Task: estimate the DFT (LDA) result for cubic Sn₂HfTiO₆ (Fm-3m).
Answer: unit cell volume 499.5 Å³ and number of formula units Z 4

Task: estimate the DFT (PBE) result for rhombohedral ScVCo₄Be₂ (R-3m).
Answer: unit cell volume (hexagonal axes) 266.2 Å³ and number of atoms in the cell 24

Q: What does DFT (r2SCAN) give for monoclinic HfZrTi₄N₆ (C2/m)?
A: The unit cell volume is 249.0 Å³ and the number of formula units Z is 2.

Q: What does DFT (r2SCAN) give for hexagonal TiPo (P6₃/mmc)?
A: The unit cell volume (Z = 2) is 94.29 Å³.